{"compound": "BC8 Ge", "method": "DFT-PBEsol", "conventional cell volume [Å³]": 335.7, "number of atoms in the cell": 16}
{"compound": "tetragonal Hg4SSeTe2", "space_group": "P-42m, tetragonal", "method": "PET-OMat-S+D3(BJ) (machine-learned potential)", "conventional cell volume [Å³]": 250.8, "number of atoms in the cell": 8}
{"compound": "monoclinic Ba5N5W", "space_group": "C2/m, monoclinic", "method": "r²SCAN+rVV10", "conventional cell volume [Å³]": 1140, "number of atoms in the cell": 44, "volume per atom [Å³]": 25.90}
{"compound": "monoclinic Au2BiIn2Sn", "space_group": "Cm, monoclinic", "method": "PET-MAD-S 1.6 (machine-learned potential)", "conventional cell volume (12 atoms) [Å³]": 302.4, "volume per atom [Å³]": 25.20}
{"compound": "triclinic Al2BiSbTi8", "space_group": "P-1, triclinic", "method": "DFT-r2SCAN", "conventional cell volume (Z = 1) [Å³]": 211.5}
{"compound": "tetragonal HfNi2Pt4Zr", "space_group": "I4/mmm, tetragonal", "method": "DFT (LDA)", "conventional cell volume [Å³]": 231.6, "number of formula units Z": 2, "volume per atom [Å³]": 14.48}
{"compound": "tetragonal AlGa3Sb4", "space_group": "P-4m2, tetragonal", "method": "DFT-PBE", "conventional cell volume [Å³]": 240.4, "number of formula units Z": 1, "volume per atom [Å³]": 30.05}
{"compound": "rhombohedral CdCl2", "space_group": "R-3m, rhombohedral", "method": "DFT (LDA)", "conventional cell volume (hexagonal axes, Z = 3) [Å³]": 205.1, "volume per atom [Å³]": 22.79}
{"compound": "cubic AsBO3", "space_group": "P213, cubic", "method": "DFT-r2SCAN", "conventional cell volume [Å³]": 448.6, "number of atoms in the cell": 20}
{"compound": "rhombohedral CP2W3", "space_group": "R32, rhombohedral", "method": "DFT-r2SCAN", "conventional cell volume (hexagonal axes) [Å³]": 236.6, "number of atoms in the cell": 18}
{"compound": "Janus SSeSn", "method": "DFT (LDA)", "conventional cell volume [Å³]": 69.69, "number of atoms in the cell": 3}
{"compound": "orthorhombic AlAs4GaIn2", "space_group": "Pmm2, orthorhombic", "method": "DFT-PBEsol", "conventional cell volume [Å³]": 202.9, "number of formula units Z": 1}